compound & space group & method & remark & result \\
\hline
Tl3Bi3ZrTe8 & R-3m, #166 & r2SCAN+rVV10 & - & E above hull 29 meV atom⁻¹; energy of cohesion 3.17 eV atom⁻¹; ρ_calc 7.27 g/cm3; ΔE_f with SOC -0.387 eV atom⁻¹ \\
RbNdBeF6 & P21/m, #11 & DFT-r2SCAN & 4f levels left out & E above hull 0.0 meV atom⁻¹; ρ_calc 4.43 g/cm3 \\